DFT results

Task: estimate the r2SCAN result for tetragonal Al₂Rh₂NiFeTi₂ (P-4m2, tetragonal).
Answer: energy above hull 13 meV/atom, cohesive energy 5.37 eV/atom, states at Fermi level 0.47 per eV per atom, unenhanced Sommerfeld coefficient 8.88 mJ/(mol K²) and density 7.35 g/cm³

Q: What does r2SCAN give for orthorhombic ZnIrLa₃ (Fmmm, orthorhombic)?
A: The energy above hull is 59 meV/atom, the cohesive energy is 4.57 eV/atom, the states at Fermi level is 0.82 per eV per atom, the unenhanced Sommerfeld coefficient is 9.70 mJ/(mol K²), the density is 8.36 g/cm³ and the formation energy with spin-orbit coupling is -0.481 eV/atom.

Task: estimate the r2SCAN result for cubic Sn₄Pt₄Sr₃ (I-43m, cubic).
Answer: energy above hull 87 meV/atom, cohesive energy 4.55 eV/atom, states at Fermi level 0.63 per eV per atom, unenhanced Sommerfeld coefficient 16.3 mJ/(mol K²), density 8.78 g/cm³ and formation energy with spin-orbit coupling -0.789 eV/atom

Q: What does r2SCAN give for tetragonal Ag₄Pd₄Mg (I4/mmm, tetragonal)?
A: The energy above hull is 55 meV/atom, the cohesive energy is 3.48 eV/atom, the states at Fermi level is 0.30 per eV per atom, the unenhanced Sommerfeld coefficient is 6.39 mJ/(mol K²) and the density is 10.15 g/cm³.